DFT results

r²SCAN gives LiCu2VO4 in P-42m a volume of the unit cell (8 atoms) of 88.64 Å³.
r²SCAN+rVV10 predicts that Rb3CeTb3Se8 in R-3m has a volume of the unit cell (hexagonal axes) of 1452 Å³ and a number of formula units Z of 3.
r²SCAN gives ScYLa2O6 in No. 14 a volume of the unit cell of 286.8 Å³ and a number of formula units Z of 2.
r²SCAN predicts that CoFe2Mn6 in No. 11 has a volume of the unit cell (Z = 2) of 234.2 Å³.
HISS gives Ni4Hf in No. 87 a volume of the unit cell (Z = 2) of 121.9 Å³.
GGA-PBEsol gives Pr2ZnGe4 in Pnma a volume of the unit cell of 591.6 Å³, a number of atoms in the cell of 28 and a volume per atom of 21.13 Å³.
bond-order (force field) gives Cd3Se2Te in Imm2 a volume of the unit cell (Z = 2) of 354.5 Å³ and a volume per atom of 29.54 Å³.
GGA-PBE predicts that WMo in No. 35 has a volume of the unit cell (12 atoms) of 192.2 Å³ and a volume per atom of 16.02 Å³.
r²SCAN+U+rVV10 gives Mn3GeI8 in No. 166 a volume of the unit cell (hexagonal axes, 36 atoms) of 1240 Å³ and a volume per atom of 34.45 Å³.
r²SCAN+rVV10 predicts that C5H11NO in No. 43 has a volume of the unit cell of 2223 Å³ and a number of atoms in the cell of 288.
r²SCAN+rVV10 predicts that Zn3Ga2Ge3As8 in P-4 has a volume of the unit cell (16 atoms) of 357.1 Å³.
RPBE predicts that alpha-calcium metal has a volume of the unit cell of 169.3 Å³ and a number of atoms in the cell of 4.
LDA predicts that Ga3CuAs2Te2 in No. 115 has a volume of the unit cell of 192.5 Å³ and a number of formula units Z of 1.
SevenNet-0 (machine-learned potential) gives Co4AgRuAl4 in P2/m a volume of the unit cell (10 atoms) of 136.1 Å³.
GGA-PBEsol gives AgPd3Te in No. 11 a volume of the unit cell (Z = 2) of 165.2 Å³ and a volume per atom of 16.52 Å³.
GGA-PBEsol gives BeNaAs in No. 194 a volume of the unit cell (Z = 2) of 111.6 Å³ and a volume per atom of 18.60 Å³.
GGA-PBEsol predicts that InCsI4 in No. 65 has a volume of the unit cell (Z = 2) of 598.0 Å³.
GGA-PBE predicts that LaCrO3 in R-3c (remark: not the ground state) has a volume of the unit cell (hexagonal axes, 30 atoms) of 359.5 Å³.
r²SCAN predicts that ZrB8 in No. 8 has a volume of the unit cell (144 atoms) of 1192 Å³.
BLYP predicts that ZnMn in No. 221 has a volume of the unit cell (Z = 1) of 28.48 Å³.
GGA-PBEsol gives PtNiGe2 in Pmn21 a volume of the unit cell (8 atoms) of 118.1 Å³.
r²SCAN gives InPtGe in No. 64 a volume of the unit cell of 456.5 Å³ and a number of atoms in the cell of 24.
GGA-PBEsol gives Rh3ScZr2 in No. 71 a volume of the unit cell (12 atoms) of 206.1 Å³.
r²SCAN predicts that GeBiSbTe4 in No. 3 has a volume of the unit cell of 475.3 Å³, a number of formula units Z of 2 and a volume per atom of 33.95 Å³.